crystal & symmetry & system & method & result \\
\hline
ZrSi2O6 & C2/c & partner: Ru(0001), face: (1 1 -1) & DFT-r2SCAN & work of adhesion at the interface with Ru(0001) calculated with the r2SCAN functional 0.69 J m-2; wetting ratio with the ruthenium (0001) surface calculated using the r²SCAN meta-GGA 0.12; interfacial energy with Ru(0001) (r2SCAN) 3.12 J m-2 \\
Zr2IrZn & P21/m & partner: Ru(0001), face: (0 1 0) & DFT-r2SCAN & work of adhesion at the interface with Ru(0001) calculated with the r2SCAN functional 3.86 J m-2 \\